Computed values

LDA gives WC-type ZrS (space group P6̄m2) (+2% biaxial strain in the (10-10) plane) a min. optical phonon freq. at Γ (imag. as negative) of 297.6 cm⁻¹.
PBEsol predicts that Zr₄SnC₂As (space group P6̄m2) has a min. optical phonon freq. at Γ (imag. as negative) of 76.00 cm⁻¹, a ρ_ph(300 K) in the ab plane of 15.65 μΩ·cm, a ρ_ph(300 K) along c of 56.51 μΩ·cm, an electron-phonon coupling strength λ of 0.193 and an electron mean free path at 300 K of 13.51 nm.